DFT results

Crystal; Space group; Functional; Result
Sr2Zr7O16; R-3; Boltzmann equation in the hybrid HSE06; "share of the lattice thermal conductivity that is tunnelling between modes at 300 K by the Boltzmann equation in HSE06 12.58 %; ratio of the best direction's lattice thermal conductivity to the worst's at 300 K by the Boltzmann equation in HSE06 1.18; lattice thermal conductivity in its worst direction at 300 K by the Boltzmann equation in HSE06 5.44 W/(m K); mean width of the phonons, as a share of their frequency, at 300 K by the Boltzmann equation in HSE06 2.41 %; mean lattice thermal conductivity at 300 K by the Boltzmann equation in HSE06 5.76 W/(m K); mean lattice thermal conductivity in HSE06 at 300 K in grains of 20 nm 2.61 W/(m K)"
La2SeS2; P-3m1; Boltzmann equation in the hybrid HSE06; "share of the lattice thermal conductivity that is tunnelling between modes at 300 K by the Boltzmann equation in HSE06 3.00 %; ratio of the best direction's lattice thermal conductivity to the worst's at 300 K by the Boltzmann equation in HSE06 1.07; lattice thermal conductivity in its worst direction at 300 K by the Boltzmann equation in HSE06 2.54 W/(m K); mean width of the phonons, as a share of their frequency, at 300 K by the Boltzmann equation in HSE06 2.30 %; mean lattice thermal conductivity in HSE06 at 300 K 2.6 W/(m K)"